Q: What does r2SCAN give for cubic K2B12H12 (Fm-3) (at 600 kelvin)?
A: The isochoric heat capacity Cv is 2.46 MJ/(m³ K).